DFT results

Compound & Space group & Case & Method & Remark & Result \\
\hline
trigonal Ni$_2$PdSn$_2$ & P3m1, no. 156 & biaxially strained by +1.5% in the (0001) plane & PBEsol+DMFT & - & largest lasting moment of a d shell in the paramagnet 0.075 μB; largest instantaneous moment of a d shell 0.987 μB; mass enhancement of the quasiparticles 1.292 \\
omega-columbium & P6/mmm, no. 191 & - & PBEsol+DMFT & - & largest lasting moment of a d shell in the paramagnet 0.102 μB; largest instantaneous moment of a d shell 1.747 μB; mass enhancement of the quasiparticles 1.115 \\
rhombohedral CrNbCN & R3m, no. 160 & Sn atom occupying a Nb lattice site (Sn$_{Nb}$), 1 out of 7 & PBEsol+DMFT & - & largest lasting moment of a d shell in the paramagnet 2.192 μB; largest instantaneous moment of a d shell 2.698 μB \\
LaCuO3 & R-3c & - & PBEsol+DMFT & - & largest lasting moment of a d shell in the paramagnet 0.110 μB; largest instantaneous moment of a d shell 0.941 μB \\
Y2Cu2O5 & C2/m & - & PBEsol+DMFT & - & largest lasting moment of a d shell in the paramagnet 0.540 μB; largest instantaneous moment of a d shell 0.868 μB; mass enhancement of the quasiparticles 5.439 \\
CoPd5 & R32 & - & PBEsol+DMFT & - & largest lasting moment of a d shell in the paramagnet 1.949 μB; largest instantaneous moment of a d shell 2.057 μB \\
hexagonal TiVMo$_2$N$_4$ & P$\bar{6}$m2, no. 187 & - & PBEsol+DMFT & - & largest lasting moment of a d shell in the paramagnet 0.121 μB; largest instantaneous moment of a d shell 1.681 μB \\
cubic Co$_3$BSn & Pm$\bar{3}$m, no. 221 & [001]–[110] shear strain: +1.5% & PBEsol+DMFT & - & largest lasting moment of a d shell in the paramagnet 0.222 μB; largest instantaneous moment of a d shell 1.400 μB; mass enhancement of the quasiparticles 1.585 \\
tetragonal ScRh$_2$Ag & P4/mmm, no. 123 & - & PBEsol+DMFT & - & largest lasting moment of a d shell in the paramagnet 0.178 μB; largest instantaneous moment of a d shell 1.192 μB; mass enhancement of the quasiparticles 1.237 \\
hexagonal CrNi$_3$ & P6$_3$/mmc, no. 194 & - & PBEsol+DMFT & not the ground state & largest lasting moment of a d shell in the paramagnet 2.105 μB; largest instantaneous moment of a d shell 2.832 μB \\
rhombohedral CaNi$_2$Ga & R$\bar{3}$m, no. 166 & - & PBEsol+DMFT & - & largest lasting moment of a d shell in the paramagnet 0.065 μB; largest instantaneous moment of a d shell 0.948 μB; mass enhancement of the quasiparticles 1.259 \\
tetragonal CrNi$_6$Sn & P4/mmm, no. 123 & uniaxial [001] strain of -1% & PBEsol+DMFT & - & largest lasting moment of a d shell in the paramagnet 2.188 μB; largest instantaneous moment of a d shell 2.859 μB \\